## Ba2Cu2BiSbF2 (P4mm)
SevenNet-l3i5 (machine-learned potential) results
cell volume: 195.7 Å³
number of atoms in the cell: 8

## Ba2Cu2S3 (C2/m)
r2SCAN+rVV10 results
unit-cell volume (14 atoms): 355.5 Å³

## Ba2SnNbO6 (P4/mmm)
PBE results
conventional cell volume: 149.5 Å³
number of atoms in the cell: 10
volume per atom: 14.95 Å³

## La2NiGaSi2 (Imm2)
r2SCAN results
conventional cell volume: 258.4 Å³
number of formula units Z: 2
volume per atom: 21.53 Å³

## MgCdGe4 (P2/m)
HSEsol+SOC results
volume of the conventional unit cell: 127.3 Å³
number of formula units Z: 1

## HfTiO4 (P4/nbm)
PBE results
cell volume: 125.6 Å³
number of atoms in the cell: 12
volume per atom: 10.47 Å³

## Cd3Hg4STe6 (R3m)
r2SCAN results
unit cell volume (hexagonal axes, 42 atoms): 1427 Å³

## baddeleyite (ZrO2)
r2SCAN results
cell volume V: 141.8 Å³
number of atoms in the cell: 12
volume per atom: 11.82 Å³

## SmTbY2N4 (P2/m)
r2SCAN results
conventional cell volume (8 atoms): 120.9 Å³

## Ti2Ag5 (I4/mmm)
PBEsol results
volume of the unit cell: 232.3 Å³
number of atoms in the cell: 14

## LiSrSeF (P4/nmm)
HSEsol results
cell volume V: 147.6 Å³
number of formula units Z: 2

## Sc2SnO4 (Pnma)
r2SCAN results
unit cell volume: 359.5 Å³
number of atoms in the cell: 28
volume per atom: 12.84 Å³

## Ca2ScAg3 (P4/mmm)
r2SCAN results
cell volume V: 139.0 Å³
number of atoms in the cell: 6

## Ga4As3P (P-43m)
r2SCAN results
volume of the unit cell: 176.7 Å³
number of formula units Z: 1

## Cu2HgSe2S (Cmc2_1)
r2SCAN results
unit cell volume (Z = 4): 522.7 Å³
volume per atom: 21.78 Å³

## CuCd2AlS4 (I-4)
PET-MAD-S 1.6 (machine-learned potential) results
volume of the unit cell: 344.6 Å³
number of formula units Z: 2

## Na4CdFe2SnO8 (C2/m)
r2SCAN results
unit cell volume: 367.4 Å³
number of atoms in the cell: 32

## TaZrSe2 (P6_3/mmc)
AM05 results
unit-cell volume: 166.7 Å³
number of formula units Z: 2

## SrSnO3 (P63mc)
r2SCAN results
volume of the unit cell: 165.0 Å³
number of atoms in the cell: 10

## Cu5Hg2BeGe2Te10 (I-42m)
r2SCAN results
unit cell volume (80 atoms): 2213 Å³

## Au2TiWO6 (C2)
r2SCAN+U results
cell volume: 296.8 Å³
number of atoms in the cell: 20
volume per atom: 14.84 Å³

## Ba3HfTi2O9 (P4mm)
SevenNet-l3i5+D3(BJ) (machine-learned potential) results
remark: doubtful
volume of the unit cell (Z = 1): 202.5 Å³

## Ta4MoW3N4 (I4mm)
r2SCAN results
volume of the conventional unit cell: 299.0 Å³
number of formula units Z: 2
volume per atom: 12.46 Å³

## Rb2PtTe2 (Immm)
r2SCAN results
cell volume V (10 atoms): 353.9 Å³

## Cd3Hg2S5 (I-4m2)
Stillinger-Weber (force field) results
conventional cell volume: 499.1 Å³
number of atoms in the cell: 20

## CrPd3 (I4/mmm)
PBEsol results
cell volume V: 225.7 Å³
number of atoms in the cell: 16

## A15 V3As
r2SCAN results
volume of the conventional unit cell (Z = 2): 104.5 Å³
volume per atom: 13.06 Å³

## Au2Ge2Te5 (P-3m1)
PBE results
unit cell volume: 235.4 Å³
number of atoms in the cell: 9

## A15 Ta3Au
r2SCAN+rVV10 results
cell volume: 140.1 Å³
number of atoms in the cell: 8
volume per atom: 17.51 Å³

## HfZr6N7 (R-3m)
PBEsol results
conventional cell volume (hexagonal axes): 493.1 Å³
number of formula units Z: 3

## Hf5Ti2C (P-3m1)
r2SCAN results
volume of the conventional unit cell (8 atoms): 151.0 Å³

## BaRh2GaAs (I4mm)
PBEsol results
cell volume (10 atoms): 204.3 Å³